Calculations on the (001) surface of LaSb3S6 (P21/m) with r2SCAN meta-GGA yield an E$_{vac}$ − E$_{VBM}$ of 6.2 eV.